Simulation summary

At the PBEsol + SOC level, ZrPtGa (P-62c, no. 190) shows a plasma energy ħω_p of 1.6 eV, a Fermi-surface rms of the electron group velocity of 0.22 ×10⁶ m/s, an electron–phonon coupling-weighted log-average phonon energy ħω_log of 13 meV, a coupling-weighted RMS phonon energy of 15 meV, a λ⟨ω²⟩ of 81 meV² and a phonon energy ħω where cumulative λ(ω) reaches λ/2 of 13 meV.
According to r2SCAN meta-GGA, LaCoGe3 (I4mm, no. 107) has a ħω_p,a of 3.4 eV and an ωp (E ∥ c) of 3.7 eV.
At the r2SCAN meta-GGA level, Rh2As (Fm-3m, no. 225) shows a plasma energy ħω_p of 6.3 eV, a Fermi-surface rms of the electron group velocity of 0.83 ×10⁶ m/s, a total DOS at the Fermi level (both spins) of 0.34 per eV per atom, an electron-phonon coupling parameter λep of 0.16, a transport electron-phonon coupling constant of 0.16 and an energy below which phonons contribute 50% of the transport coupling constant λtr of 17 meV.
At the r2SCAN meta-GGA level, Nb3Ga2 (P4/mbm, no. 127) shows a plasma energy ħω_p of 3.7 eV, a Fermi-surface rms of the electron group velocity of 0.49 ×10⁶ m/s, an electron–phonon coupling-weighted log-average phonon energy ħω_log of 19 meV, a coupling-weighted RMS phonon energy of 22 meV, a λ⟨ω²⟩ of 110 meV² and a phonon energy ħω where cumulative λ(ω) reaches λ/2 of 19 meV.
At the PBEsol + SOC level, MgPt5As (P4/mmm, no. 123) shows a plasma energy ħω_p of 3.7 eV, a Fermi-surface rms of the electron group velocity of 0.42 ×10⁶ m/s, a total DOS at the Fermi level (both spins) of 0.46 per eV per atom, an electron-phonon coupling parameter λep of 0.24, a transport electron-phonon coupling constant of 0.26 and an energy below which phonons contribute 50% of the transport coupling constant λtr of 12 meV.
At the PBEsol + SOC level, ScIr3B (Pm-3m, no. 221) shows a plasma energy ħω_p of 4.0 eV, a Fermi-surface rms of the electron group velocity of 0.44 ×10⁶ m/s, a total DOS at the Fermi level (both spins) of 0.44 per eV per atom, an electron-phonon coupling parameter λep of 0.37, a transport electron-phonon coupling constant of 0.39 and an energy below which phonons contribute 50% of the transport coupling constant λtr of 12 meV.
According to PBEsol + SOC, Ni3Sn4 (R-3m, no. 166) has a ħω_p,a of 6.8 eV and an ωp (E ∥ c) of 4.4 eV.
At the PBEsol + SOC level, Mg2Pt5B (I4mm) shows a plasma energy ħω_p of 3.8 eV, a Fermi-surface rms of the electron group velocity of 0.47 ×10⁶ m/s, a total DOS at the Fermi level (both spins) of 0.40 per eV per atom, an electron-phonon coupling parameter λep of 0.21, a transport electron-phonon coupling constant of 0.23 and an energy below which phonons contribute 50% of the transport coupling constant λtr of 11 meV.
According to r2SCAN meta-GGA, YNi4As2 (P42/mnm, no. 136) has a plasma energy ħω_p of 2.8 eV, a Fermi-surface rms of the electron group velocity of 0.25 ×10⁶ m/s, a total DOS at the Fermi level (both spins) of 0.65 per eV per atom, an electron-phonon coupling parameter λep of 0.26, a transport electron-phonon coupling constant of 0.29 and an energy below which phonons contribute 50% of the transport coupling constant λtr of 18 meV.
According to r2SCAN meta-GGA, C14 Laves phase ScRe2 has a plasma energy ħω_p of 4.3 eV, a Fermi-surface rms of the electron group velocity of 0.43 ×10⁶ m/s, an electron–phonon coupling-weighted log-average phonon energy ħω_log of 17 meV, a coupling-weighted RMS phonon energy of 18 meV, a λ⟨ω²⟩ of 210 meV² and a phonon energy ħω where cumulative λ(ω) reaches λ/2 of 17 meV.
At the PBEsol + SOC level, BaIr2GaAs (I4mm, no. 107) shows a plasma energy ħω_p of 3.0 eV, a Fermi-surface rms of the electron group velocity of 0.54 ×10⁶ m/s, a total DOS at the Fermi level (both spins) of 0.24 per eV per atom, an electron-phonon coupling parameter λep of 0.22, a transport electron-phonon coupling constant of 0.22 and an energy below which phonons contribute 50% of the transport coupling constant λtr of 11 meV.
At the r2SCAN meta-GGA level, HfZn2Sn (P4/mmm) shows a plasma energy ħω_p of 5.9 eV, a Fermi-surface rms of the electron group velocity of 0.89 ×10⁶ m/s, a total DOS at the Fermi level (both spins) of 0.30 per eV per atom, an electron-phonon coupling parameter λep of 0.34, a transport electron-phonon coupling constant of 0.35 and an energy below which phonons contribute 50% of the transport coupling constant λtr of 13 meV.